DFT results

crystal; space group; theory; largest principal refractive index at 633 nm
ZnBeTe2; Pna21; r2SCAN with the gap of HSE06, with independent particles; 2.84